Simulation summary

Mg3Au2Sn in P4/mmm; r²SCAN; DOS at the Fermi level (SOC included): 0.32 per eV per atom
PdPtAuSn in No. 216; r²SCAN; DOS at the Fermi level (SOC included): 0.38 per eV per atom
Sc₃Ir₂ in No. 164; r²SCAN; DOS at the Fermi level (SOC included): 0.58 per eV per atom; atomization energy per atom with SOC: 5.88 eV atom⁻¹
L12 VPt₃; r²SCAN; DOS at the Fermi level (SOC included): 0.94 per eV per atom; atomization energy per atom with SOC: 5.53 eV atom⁻¹
NbAu8 in I4/mmm; r²SCAN; DOS at the Fermi level (SOC included): 0.42 per eV per atom
C14 TaMn₂; r²SCAN; DOS at the Fermi level (SOC included): 0.78 per eV per atom; atomization energy per atom with SOC: 4.76 eV atom⁻¹
half-Heusler MnNiSb in No. 216; r²SCAN; DOS at the Fermi level (SOC included): 0.29 per eV per atom
ZrFeCoSn in No. 216; r²SCAN; DOS at the Fermi level (SOC included): 0.34 per eV per atom
Sr₂MgPt₄Zn₃ in No. 115; r²SCAN; DOS at the Fermi level (SOC included): 0.28 per eV per atom
WFeRhPt in No. 119; r²SCAN; DOS at the Fermi level (SOC included): 0.42 per eV per atom; atomization energy per atom with SOC: 5.88 eV atom⁻¹